First-principles data

Q: What does DFT (r2SCAN) give for YbMgSi (P-62m)?
A: The magnetic moment is 0.00 μB per formula unit.

Q: What does DFT (r2SCAN) give for Ni2CoSi (F-43m)?
A: The magnetic moment is 2.0 μB per formula unit.